With PBEsol+U, we obtain for MgCdZnSe3 (P63mc) an average volume per atom of 25.4 Å^3/atom.
With G0W0 from r2SCAN, we obtain for Ba₄Bi₂CdZnO₁₂ (R3̄m) a Fermi-level band narrowing in r2SCAN-based single-shot GW of -4 %, an occupied bandwidth from G₀W₀ on top of r²SCAN of 5.64 eV and a quasiparticle renormalization factor Z at E_F from G₀W₀ on top of r²SCAN of 0.54.
With HSE06, we obtain for SrIn₂NpBr₈ (P2/m) a calculated energy band gap of 1.32 eV.
With r2SCAN+rVV10, we obtain for ordered InI₀.₇₅Br₀.₂₅ (P2/c) an In–Br nearest-neighbor distance of 3.01 Å and an In–I nearest-neighbor distance of 3.22 Å.
Calculations on S on Se's site in Cd2SeS (P-4m2) with DD-RSH-CAM (remark: further charges may be stable) yield a (+2/0) level relative to the valence band maximum of 0.01 eV and a (+2/0) level's depth below the conduction band minimum of 2.25 eV.
Calculations on ScZr₂Cu (I4/mmm) with r2SCAN yield an interband contribution to ε_2 at 0.5 eV of 80, an interband contribution to ε_2 at 0.75 eV of 61, an interband contribution to ε_2 at 1 eV of 54, an interband contribution to ε_2 at 1.25 eV of 42, an interband contribution to ε_2 at 1.5 eV of 27 and an interband contribution to ε_2 at 2 eV of 17.
Calculations on Ag₃InF₆ (P2₁/c) with r2SCAN yield an E_form of -1.83 eV per atom.
Calculations on GaZrS (P4/nmm) with r2SCAN yield a Ga 4s contribution to N(E_F) in states per eV per Ga atom of 0.029, a Ga 4p contribution to N(E_F) in states per eV per Ga atom of 0.41, a Zr 4d contribution to N(E_F) in states per eV per Zr atom of 0.63 and a S 3p contribution to N(E_F) in states per eV per S atom of 0.080.
With r2SCAN, we obtain for Mg₁₂Zn₂In₅ (C2/m) an occupation n_3d per Zn atom of 10, a DOS-weighted average of E − E_F over occupied Zn 3d states of -7.67 eV, an occupation n_5s per In atom of 1.6, a DOS-weighted average of E − E_F over occupied In 5s states of -5.59 eV, an occupation n_5p per In atom of 3.3 and a DOS-weighted average of E − E_F over occupied In 5p states of -2.71 eV.
Calculations on NaBaIr (R3̄m) with r2SCAN yield a Ba 5d contribution to N(E_F) in states per eV per Ba atom of 0.40 and an Ir 5d contribution to N(E_F) in states per eV per Ir atom of 0.86.
Calculations on Co₃Ni (Pmmn) with r2SCAN yield a Ni atomic magnetic moment μ(Ni) of 0.71 μB.
With r2SCAN, we obtain for ZrCuGeSb (P4/nmm) an unscreened plasma frequency of 2.95 eV, a v_F,rms of 6.77 ×10⁵ m/s, a ρ_0 × λ of 40.4 ×10⁻¹⁶ Ω m², a lowest free-carrier plasma energy of 1.51 eV, an ω_p,max of 3.45 eV and a product of resistivity and electron mean free path along the most favourable axis of 30.7 ×10⁻¹⁶ Ω m².
Calculations on cesium zinc trifluoride (P6₃/mmc) with r2SCAN yield a calculated E_g^dir of 5.70 eV.
Calculations on BaRuAsF (P4/nmm) with r2SCAN yield an absorption cross section per unit volume of a small sphere in water from 400 to 700 nm of 16 μm²/μm³ and an absorption cross section per unit volume of a small sphere in water from 700 to 1350 nm of 3.2 μm²/μm³.
Calculations on SrMg₂As₂(0001) (P3̄m1) on SnTe(111) (Fm3̄m) with r2SCAN+rVV10 yield a work of separation per unit area of 0.717 J/m2, a smallest cross-interface atomic separation of 2.91 Å and a dipole potential step across the interface of -0.591 eV.
Calculations on CdAlSiN₃ (P2₁) with HSEsol yield a calculated direct band gap of 4.246 eV, a harmonic mean of the directional hole effective masses of 1.312 m_e, an arithmetic mean of the Voigt and Reuss shear moduli of 111.8 GPa, a Hill Young's modulus E_H of 285.0 GPa, a Hill-averaged Poisson ratio of 0.274 and an isotropic aggregate V_P of 8.298 km s⁻¹.
With r2SCAN, we obtain for perovskite-type ScRh₃B a density ρ of 8.83 g/cm³, a decomposition energy ΔE_d (compound minus competing phases) of -30 meV/atom, a cohesive energy E_c of 6.09 eV per atom and a D(E_F) of 0.62 per eV per atom.
Calculations on LaNiRhP2 (P4/nmm) with r2SCAN yield an elastic stiffness constant C11 of 234 GPa, an elastic stiffness constant C12 of 110 GPa, an elastic stiffness constant C13 of 107 GPa, an elastic stiffness constant C33 of 237 GPa, an elastic stiffness constant C44 of 104 GPa and an elastic stiffness constant C66 of 74.6 GPa.
Calculations on holes in BiSF (Pnma) with HSE06 + spin-orbit coupling yield a thermoelectric power at 300 K and a carrier density of 1e+18 cm⁻³ of 689 μV K⁻¹, a thermoelectric power at 300 K and a carrier density of 1e+19 cm⁻³ of 491 μV K⁻¹, a thermoelectric power at 300 K and a carrier density of 1e+20 cm⁻³ of 297 μV K⁻¹ and a thermoelectric power at 300 K and a carrier density of 1e+21 cm⁻³ of 126 μV K⁻¹.
Calculations on Mn₂V₃W(PO₄)₆ (P1) with r2SCAN+U shifted to the HSE06 gap yield a static refractive index n(0) of 1.81, an ε_∞ of 3.26, a real part of the complex refractive index at 589 nm of 1.91, a birefringence in the long-wavelength limit of 0.055, a Δn(589 nm) of 0.022 and a direct optical absorption onset E_onset at 1 μm⁻¹ of 2.17 eV.
With r2SCAN+rVV10, we obtain for ML phosphorene contacted by W(111) (remark: the sheet didn't stay whole) a work of adhesion W_adh for rigid separation of 5.92 J/m2, an interfacial spacing of 1.46 Å, a contact work function of 4.22 eV and a change in vacuum level upon adsorption of the 2D material of 0.599 eV.
Calculations on the interface between RuZn₃ and AlGaN₂(0001̄) with r2SCAN yield an interface energy per unit area of 2.48 J/m2.
Calculations on Zr4GaC2Bi (P-6m2) with r2SCAN yield a G-modulus of 80.8 GPa, a Young's modulus (Y) of 201 GPa, a Poisson ratio of 0.24, a density ρ of 7.75 g/cm³, a B of 130 GPa and a universal elastic anisotropy index of 0.01.
Calculations on Co₁₀CuPd (P6̄m2) with EAM (force field) yield an average volume per atom of 11.6 Å^3/atom.